| Formula | Space group | Method | Result |
|---|---|---|---|
| Al4Se3S | P3m1 | PBE+D3(BJ) | conventional cell volume 189.5 Å³; number of formula units Z 1 |
| NaLiPbCl4 | Imma, no. 74 | r2SCAN+rVV10 | volume of the conventional unit cell 716.2 Å³; number of formula units Z 4 |
| Sn2Ge7CSi2 | P1, no. 1 | GGA-PBEsol | unit-cell volume 260.6 Å³; number of atoms in the cell 12 |
| MgCdSe2 | P-3m1 | r2SCAN+SOC | unit cell volume 263.3 Å³; number of atoms in the cell 12; volume per atom 21.94 Å³ |
| Ga2SbP | P-4m2, no. 115 | PET-OMAD-S (machine-learned potential) | unit cell volume (4 atoms) 96.03 Å³; volume per atom 24.01 Å³ |
| SrPt2Hg3 | P6/mmm, no. 191 | MS-B86bl | volume of the unit cell 135.9 Å³; number of formula units Z 1 |
| Mn2GaAl | P4/mmm | MACE-MPA-0 (machine-learned potential) | conventional cell volume 54.28 Å³; number of atoms in the cell 4 |
| LiBiHf2O6 | P4/mmm, no. 123 | SevenNet-0 (machine-learned potential) | unit cell volume (Z = 1) 137.2 Å³ |
| fcc elemental tin | - | TPSS | conventional cell volume 108.6 Å³; number of atoms in the cell 4; volume per atom 27.15 Å³ |
| La2Ni2Ge | Immm | r²SCAN | volume of the conventional unit cell 202.0 Å³; number of atoms in the cell 10 |
| Y6IrSe12 | R-3 | r²SCAN | unit cell volume (hexagonal axes) 1494 Å³; number of atoms in the cell 57 |
| Li4ZnP2 | Cc, no. 9 | r2SCAN+rVV10 | volume of the conventional unit cell (28 atoms) 395.9 Å³; volume per atom 14.14 Å³ |
| Sn2Si5 | C2/m, no. 12 | r²SCAN | cell volume 669.0 Å³; number of formula units Z 4 |
| ZrAgCd | Pnma, no. 62 | r²SCAN | unit cell volume (12 atoms) 241.1 Å³ |
| bismuth tetrathiophosphate (BiPS4) | Ibca, no. 73 | GGA-PBE | cell volume V (Z = 16) 2441 Å³ |
| Mo2CoB2 | Immm | r²SCAN | volume of the unit cell 101.3 Å³; number of atoms in the cell 10 |
| K4BeBi2 | R-3m | r2SCAN+rVV10 | unit cell volume (hexagonal axes) 870.9 Å³; number of formula units Z 3 |
| Ca2CdI6 | C2/m | PET-MAD-S 1.6+D3(BJ) (machine-learned potential) | cell volume 692.8 Å³; number of atoms in the cell 18; volume per atom 38.49 Å³ |
| Ba2AuP | Cmcm | r2SCAN+rVV10 | unit cell volume (16 atoms) 481.6 Å³ |
| PbZrO4 | I41/a, no. 88 | r2SCANh | cell volume V 288.7 Å³; number of atoms in the cell 24 |
| SiGeC2 | P-4m2, no. 115 | CHGNet 0.3.0 (machine-learned potential) | unit cell volume 45.17 Å³; number of atoms in the cell 4 |
| Rb2OsO4 | I-42m, no. 121 | GGA-PBEsol | volume of the unit cell (Z = 2) 343.7 Å³ |
| Li2SrPbV2O8 | Pc, no. 7 | r²SCAN | volume of the unit cell 394.5 Å³; number of atoms in the cell 28; volume per atom 14.09 Å³ |
| SnPb3Si | R3m, no. 160 | PET-MAD-S 1.6 (machine-learned potential) | unit cell volume (hexagonal axes, Z = 6) 1072 Å³ |